Computed values

CdHg4SeTe4 in Imm2 | DFT (PBEsol) | unit cell volume: 665.1 Å³ | number of atoms in the cell: 20
InSc in P4/mmm | DFT (LDA) | unit cell volume: 41.23 Å³ | number of atoms in the cell: 2
lead cadmium tin selenide Pb2CdSnSe4 in R-3m | BEEF-vdW | unit cell volume (hexagonal axes, 24 atoms): 687.3 Å³
Sb2Se2Te in R3m | PET-OMat-S+D3(BJ) (machine-learned potential) | unit cell volume (hexagonal axes, 15 atoms): 421.7 Å³
IrAl2 intermetallic in P4/mmm | MACE-MPA-0 (machine-learned potential) | unit cell volume: 51.04 Å³ | number of formula units Z: 1
germanium in Ia-3 | Tersoff (force field) | unit cell volume: 335.7 Å³ | number of atoms in the cell: 16 | volume per atom: 20.98 Å³
beta-manganese(II) selenide | SevenNet-l3i5 (machine-learned potential) | unit cell volume: 209.8 Å³ | number of atoms in the cell: 8 | volume per atom: 26.22 Å³
silver indium chloride AgInCl4 in C2/m | DFT (LDA) | unit cell volume: 278.7 Å³ | number of formula units Z: 2
BaCdAsF in P4/nmm | PET-MAD-S 1.6 (machine-learned potential) | unit cell volume: 187.7 Å³ | number of atoms in the cell: 8
ZnCo3N in Pm-3m | r2SCAN+rVV10 | unit cell volume: 51.06 Å³ | number of formula units Z: 1
silver cadmium selenide Ag2CdSe4 in I41/a | rMS-RPBEl | unit cell volume (28 atoms): 662.2 Å³
Nb3V3C2N4 in P3m1 | hybrid DFT (HSE06) | unit cell volume (Z = 1): 116.4 Å³
barium cobalt phosphide Ba2Co3P3 in Immm | MACE-MPA-0 (machine-learned potential) | unit cell volume: 646.9 Å³ | number of atoms in the cell: 32
GePbCSn in Pmm2 | MACE-MPA-0 (machine-learned potential) (remark: doubtful: it relaxed to a cell whose proportions differ from the given one's by over 8%) | unit cell volume: 94.23 Å³ | number of atoms in the cell: 4
barium strontium cadmium arsenide BaSrCd4As4 in P-3m1 | DFT (r2SCAN) | unit cell volume: 268.5 Å³ | number of atoms in the cell: 10
K3WO4F in P-43m | hybrid DFT (HSE06) | unit cell volume: 184.7 Å³ | number of atoms in the cell: 9 | volume per atom: 20.52 Å³
HfSnO4 in P-421m | DFT (r2SCAN) | unit cell volume (12 atoms): 148.3 Å³
MgSiSb2 in I-42d | DFT (PBE) | unit cell volume (Z = 4): 495.9 Å³
cadmium diarsenide in P21/c | DFT (PBEsol) | unit cell volume: 651.7 Å³ | number of atoms in the cell: 24
ScHfFe4 in P63mc | DFT (r2SCAN) | unit cell volume (12 atoms): 174.6 Å³
lanthanum platinum silicide LaPt2Si in I41/amd | DFT (r2SCAN) | unit cell volume (32 atoms): 639.0 Å³
yttrium aluminum germanide YAl2Ge2 in P-3m1 | PET-MAD-S 1.6 (machine-learned potential) | unit cell volume (5 atoms): 103.7 Å³
calcium zinc oxysulfide in P63mc | r2SCAN+rVV10 | unit cell volume (Z = 2): 136.4 Å³ | volume per atom: 17.05 Å³
LuTaGe4 in Amm2 | DFT (r2SCAN) | unit cell volume: 216.4 Å³ | number of atoms in the cell: 12